First-principles data

We ran HSE06 hybrid DFT on monoclinic InSbSe [Pm] and found that its calculated energy band gap is 1.2 eV.

When rhombohedral Al2As3In3P2 [R3m] is calculated with r2SCAN meta-GGA, the calculated energy band gap is 1.0 eV.

When Cu3SbS3 [P212121] is calculated with HSE06 hybrid DFT, the calculated energy band gap is 2.0 eV. In experiments on Cu3SbS3 (I-43m), the band gap is 1.0 eV (approximate).

When the (100) orthorhombic Ca2IrLa surface [Pnma] (d_slab = 11.3 Å) is calculated with HSEsol, the calculated energy band gap is 0.0 eV.

We ran HSE06 hybrid DFT on orthorhombic CdPb2S3 [Immm] (under biaxial strain of +3% in the (001) plane) and found that its calculated energy band gap is 1.1 eV.

When hexagonal AlLaZn [P63mc] (+1.12% shear, axes [11-20] and [1-100]) is calculated with HSE06 hybrid DFT, the calculated energy band gap is 0.0 eV.

We ran r2SCAN meta-GGA on triclinic O8Te2Tl2U [P-1] and found that its calculated energy band gap is 2.0 eV.

When Pb7Cl2F12 [P-6] is calculated with GW (G0W0@r2SCAN), the calculated energy band gap is 6.6 eV.

When orthorhombic Pb3SSe2TeZn [Amm2] is calculated with HSE06 hybrid DFT, the calculated energy band gap is 0.9 eV.

When orthorhombic CoFr2Se2 [Ibam] is calculated with HSE06 hybrid DFT, the calculated energy band gap is 2.8 eV.

We ran r2SCAN+rVV10 on monoclinic BrH6LiN2 [C2/c] and found that its calculated energy band gap is 4.7 eV.

We ran TASK on vacancy-ordered double perovskite Cs2HfBr6 [Fm-3m] and found that its calculated energy band gap is 4.5 eV.

We ran HSE06 hybrid DFT on tetragonal Cs3Na4RbSe2Te2 [I4mm] and found that its calculated energy band gap is 2.8 eV.

We ran B3LYP on anti-La2O3-type Mg3Sb2 (after r2SCAN+rVV10 structural relaxation) and found that its calculated energy band gap is 1.1 eV. In experiments on it, the band gap is 0.82 eV (hexagonal).

We ran r2SCAN meta-GGA on adelite (AsCaHMgO5) and found that its calculated energy band gap is 4.7 eV.

We ran HSE06 hybrid DFT on trigonal IrLiSe2 [P-3m1] and found that its calculated energy band gap is 1.7 eV.

When orthorhombic Ba2MnNbO6 [Pnma] is calculated with HSE06 hybrid DFT, the calculated energy band gap is 2.7 eV.

When monoclinic FO3SeY [P21/m] (-0.75% axial strain in the [100] direction) is calculated with r2SCAN meta-GGA, the calculated energy band gap is 4.5 eV.

We ran r2SCAN meta-GGA on MgCu6Zn6 [Immm] and found that its calculated energy band gap is 0.0 eV.

When Rb3GdBr2Cl4 [C2] is calculated with HSE06 hybrid DFT, the calculated energy band gap is 5.8 eV.

When orthorhombic Ca2HfO4 [Pbam] is calculated with HSE06 hybrid DFT, the calculated energy band gap is 5.5 eV.

When InTaO4 [Cmmm] (+4.5% biaxial strain in the (001) plane, other dimensions held) is calculated with HSE06 hybrid DFT, the calculated energy band gap is 3.8 eV.

We ran HSE06 hybrid DFT on monoclinic AuBaLaTe3 [P21/m] and found that its calculated energy band gap is 1.0 eV.

When monoclinic Cl7In2Mg2Na [C2/m] is calculated with HSE06 hybrid DFT, the calculated energy band gap is 4.2 eV.

When CaMnBr5Cl [P1] is calculated with DFT-LDA, the calculated energy band gap is 0.7 eV.

When rhombohedral NiPt3 [R-3m] is calculated with HSE06 hybrid DFT, the calculated energy band gap is 0.0 eV.

When tetragonal CrNi4 [I4/m] is calculated with PBEsol+DMFT, the calculated energy band gap is 0.0 eV.

We ran HSE12s on ZrS [P4/nmm] and found that its calculated energy band gap is 0.0 eV. Experimentally, ZrS (NaCl type, Fm-3m) has a band gap of 0 eV (a metal, no gap).

When B19 AuTi [Pmma] is calculated with HSEsol, the calculated energy band gap is 0.0 eV.

When C16H4Br4N4 [P-1] (+3.6% biaxial strain in the (100) plane, other dimensions held) is calculated with DFT-LDA, the calculated energy band gap is 1.6 eV.

We ran HISS+SOC on cubic AgPdPtSb [F-43m] and found that its calculated energy band gap is 0.0 eV.

When hexagonal NiTe2Y6 [P-62m] is calculated with r2SCAN+rVV10, the calculated energy band gap is 0.0 eV.